{"formula": "La4PN3", "sg": "Pm-3m", "xc": "DFT-PBE", "unit cell volume (Z = 1) [Å³]": 169.4, "volume per atom [Å³]": 21.18}
{"formula": "PuPtBa2O6", "sg": "C2/m", "xc": "DFT (r2SCAN)", "unit cell volume (20 atoms) [Å³]": 325.6}